DFT results

| formula | functional | remark | phonon entropy at 300 K [k_B per atom] | zero-point energy per atom [meV atom⁻¹] |
|---|---|---|---|---|
| a-La–Hf–Ta–O (24.8 at.% La, 9.2 at.% Hf, 3 at.% Ta and 63 at.% O) | r²SCAN+rVV10 | a learned potential made the glass | 2.95 | 55.4 |